DFT results

formula  space group  case  functional  remark  highest zone-center phonon frequency [cm-1]
VTiSn₂C₄  P3m1  -  PBEsol  without LO-TO splitting  699
LiTiCu₄  F4̄3m  keeping the LiZrCu₄ lattice  PET-OMAD-S (machine-learned potential)  without LO-TO splitting  333
C15 TaV₂  Fd3̄m  uniaxially strained by -2% along [110]  r2SCAN  without LO-TO splitting  361
ordered MgSn₀.₅Si₀.₅N₂  I4̄  -  r2SCAN  without LO-TO splitting  787